DFT results

1. KTlB₂Cl₈ [R3̄, no. 148]: DFT-HSE06 calculated band gap 6.60 eV
2. α-TiAu: DFT-PBEsol calculated band gap 0.00 eV
3. elpasolite cesium sodium yttrium fluoride [Fm3̄m, no. 225]: DFT-r2SCAN calculated band gap 8.11 eV
4. Ir10NiPt [I4/mmm]: HSE12s calculated band gap 0.00 eV
5. ScNi₄Co [F4̄3m, no. 216]: DFT-r2SCAN calculated band gap 0.00 eV
6. BeZn₃Te₄ [P4̄m2, no. 115], under biaxial strain of +1.2% in the (100) plane: r2SCAN+D3(BJ)-ATM calculated band gap 2.03 eV
7. Ba₂La₃Ti₃NbO₁₅ [P3c1, no. 158]: DFT-HSE06 calculated band gap 4.51 eV
8. InAlBP₃ [Cm, no. 8], ε_[010] = +2.4%, uniaxial: DFT-HSE06 calculated band gap 1.28 eV
9. cotunnite-type SrH2 [Pnma]: DFT-HSE06 calculated band gap 4.15 eV
10. Zn₃As₂ (trizinc diarsenide) [P4₂/nmc, no. 137], NM calculation: r2SCAN+rVV10 calculated band gap 0.22 eV; vs observed: Zn3As2 (α): band gap 0.93 eV (298 K)
11. Zr₄RuRh₃ [Amm2, no. 38]: DFT-HSE06 calculated band gap 0.00 eV
12. Ca2Fe2O7 [Fd-3m]: DFT-HSE06 calculated band gap 0.00 eV
13. Cd₅STe₄ [I4̄m2, no. 119]: DFT-r2SCAN calculated band gap 1.06 eV
14. WZ gallium monoarsenide, strained +6.75% in shear between [0001] and [112̄0]: HISS calculated band gap 1.62 eV; vs observed: unstrained GaAs (phase not stated): band gap 1.4 eV (cesiated surface)
15. Rb₂WSCl₅ [I4mm, no. 107]: DFT-HSE06 calculated band gap 2.06 eV
16. Au₂ZnGa [P4/mmm, no. 123]: DFT-r2SCAN calculated band gap 0.00 eV
17. TbPO₄ (terbium(III) phosphate) [I4₁/amd, no. 141]: PBE0 (remark: 4f levels left out) calculated band gap 8.64 eV
18. Cs8CrO5(N3)3F [P1]: DFT-HSE06 calculated band gap 2.02 eV
19. CoAlSi [P2₁/m, no. 11], at 9 gigapascals: DFT-HSE06 calculated band gap 0.00 eV
20. Mg₄Te₃S [P4̄3m, no. 215]: DD-r2SCANH with spin-orbit coupling calculated band gap 3.39 eV
21. PdNiIn₂ [P4/mmm, no. 123]: DFT-r2SCAN calculated band gap 0.00 eV
22. Co₃V(PO₄)₄ [Pm, no. 6]: DFT-HSE06 calculated band gap 1.42 eV
23. CoPuF6 [R-3]: r2SCAN+U calculated band gap 1.50 eV
24. Ag₃PdSc₃O₈ [C2/m, no. 12]: DFT-r2SCAN calculated band gap 1.25 eV
25. Cs₂CeNp₂Se₆ [C2/m, no. 12]: r2SCAN+rVV10 calculated band gap 0.26 eV
26. Pb₂TiTaO₆ [P4/mmm, no. 123]: PBEsol+DMFT calculated band gap 0.00 eV
27. TiTaCo2Al4 [Pmm2]: vdW-DF3-opt2 calculated band gap 0.00 eV
28. Ca₂Ag₂F₇ [C2/m, no. 12]: DFT-HSE06 calculated band gap 1.44 eV
29. HgThCl₆ [R3̄, no. 148]: DFT-HSE06 calculated band gap 3.99 eV
30. VWO₄ [P1̄, no. 2]: DFT-HSE06 calculated band gap 1.23 eV
31. Fe₂PaVO₈ [I4̄m2, no. 119]: DFT-HSE06 calculated band gap 1.88 eV
32. FrBi₂F₇ [Cmmm, no. 65]: DFT-HSE06 calculated band gap 4.89 eV